Computed values

## Ce2GdPt3Pb3 [Amm2]
r2SCAN meta-GGA results
μ_Ce: 1.00 μB
μ_Gd: 7.09 μB

## Ag3GeCl2F6 [C2/m]
r2SCAN meta-GGA results
μ_Cl: 0.11 μB

## CaEuSe2 [R-3m]
r2SCAN+rVV10 results
μ_Eu: 6.83 μB
μ_Se: -0.04 μB

## KTc2O2F9 [P2/c]
r2SCAN+rVV10 results
μ_Tc: 0.44 μB
μ_O: -0.09 μB

## MoMn5Co6 [Immm]
r2SCAN meta-GGA results
μ_Mo: -0.36 μB

## LaTa2Fe3 [P4/mmm]
r2SCAN meta-GGA results
μ_La: -0.16 μB
μ_Ta: -0.10 μB

## MgCr2S4 [Fd-3m]
r2SCAN meta-GGA results
μ_Cr: 2.80 μB
μ_S: -0.07 μB

## Np2Ir3Zn [R-3m]
r2SCAN meta-GGA results
μ_Np: 3.54 μB
μ_Ir: -0.25 μB

## La3Rh4Sn4 [I-43m]
r2SCAN meta-GGA results
μ_La: 0.11 μB
μ_Rh: 0.12 μB

## BaPtSbO6 [P312]
r2SCAN meta-GGA results
μ_Pt: 0.31 μB

## LaYScTe3 [P21/m]
r2SCAN+rVV10 results
μ_La: 0.04 μB
μ_Y: 0.17 μB
μ_Sc: 0.58 μB

## LiBaPuBr6 [P-31c]
r2SCAN+U results
μ_Pu: 4.81 μB

## CsCaUCl6 [P-31c]
r2SCAN+U results
μ_U: 2.72 μB

## Ag2Ru2O7 [Fd-3m]
r2SCAN meta-GGA results
μ_Ag: -0.17 μB

## CuFe3Cr8S16 [P-4m2]
r2SCAN meta-GGA results
μ_Cu: -0.10 μB

## Co4Ni15Ir [P4/mmm]
r2SCAN meta-GGA results
μ_Ir: 0.70 μB

## Li3Np3RuS8 [R-3m]
r2SCAN meta-GGA results
μ_Np: 3.36 μB
μ_Ru: -0.60 μB

## EuMg2OsH8 [P-3m1]
r2SCAN meta-GGA results
μ_Eu: 6.78 μB

## Cs4KHg3F12 [Im-3m]
r2SCAN meta-GGA results
μ_Hg: 0.12 μB

## Hf3TaV8 [P3m1]
r2SCAN meta-GGA results
μ_Ta: -0.07 μB

## Mn2AuBr8 [C2/m]
r2SCAN+U+rVV10 results
μ_Mn: 4.27 μB

## NiCo2Mn3(PO4)6 [P1]
r2SCAN+U results
μ_Ni: -1.71 μB

## CsZn2CrI8 [R-3]
r2SCAN+U+rVV10 results
μ_Cr: 3.22 μB

## Y6AlSb2 [P-62m]
r2SCAN+rVV10 results
μ_Al: -0.08 μB

## CaFe2Ga [Pmma]
r2SCAN meta-GGA results
μ_Ca: -0.09 μB
μ_Ga: -0.09 μB

## Al6Am4O12Te [I-43m]
r2SCAN meta-GGA results
μ_Am: 6.18 μB
μ_Te: -0.05 μB

## CoU2S5 [C2/c]
r2SCAN meta-GGA results
μ_Co: 1.16 μB
μ_U: 1.87 μB

## LaVF6 [Fm-3m]
r2SCAN+U results
μ_V: 1.55 μB

## C12H20MnN6O8S2 [C2/m]
r2SCAN+rVV10 results
μ_Mn: 4.21 μB

## FeRh8 [I4/mmm]
r2SCAN meta-GGA results
μ_Fe: 3.26 μB

## Cs2Cd2F7 [C2/m]
r2SCAN meta-GGA results
μ_Cd: 0.11 μB

## CoUSe3 [Pnma]
r2SCAN meta-GGA results
μ_Co: 1.17 μB
μ_U: 1.97 μB